Crystal & Symmetry & Theory & Result \\
\hline
Pb$_3$TiO$_6$ & Cmc2$_1$, orthorhombic & r2SCAN+rVV10 & conventional cell volume 608.4 Å³; number of atoms in the cell 40 \\
K$_2$Na$_2$Mg$_3$ZnP$_4$ & Fmm2, orthorhombic & mBEEF & conventional cell volume 1083 Å³; number of atoms in the cell 48 \\
aluminium orthophosphate & P$\bar{4}$2$_1$c, tetragonal & r²SCAN & conventional cell volume (60 atoms) 1218 Å³ \\
Sc$_2$RuIn & P4/mmm, tetragonal & PET-OMat-S (machine-learned potential) & conventional cell volume (Z = 1) 78.38 Å³; volume per atom 19.59 Å³ \\
ZrPd3B & Pm-3m & GGA-PBEsol & conventional cell volume (Z = 1) 73.73 Å³ \\
Cs$_2$SnIClBr$_2$ & Pm, monoclinic & r2SCAN+rVV10 & conventional cell volume (7 atoms) 310.6 Å³ \\
KLaHf2O6 & C2/m & vdW-DF2 & conventional cell volume 396.4 Å³; number of formula units Z 2 \\
CuZn2AlTe4 & I-42m & MACE-MPA-0 (machine-learned potential) & conventional cell volume (16 atoms) 466.1 Å³ \\
fcc elemental cadmium & - & PBEsol+SOC & conventional cell volume 84.13 Å³; number of atoms in the cell 4 \\
AlCu & P4/mmm, tetragonal & GGA-PBE & conventional cell volume (2 atoms) 27.29 Å³ \\
CaHgPb & P6$_3$mc, hexagonal & r²SCAN & conventional cell volume (6 atoms) 167.3 Å³; volume per atom 27.89 Å³ \\
BiGa2O5 & P21/c & r2SCAN+rVV10 & conventional cell volume 706.6 Å³; number of formula units Z 8 \\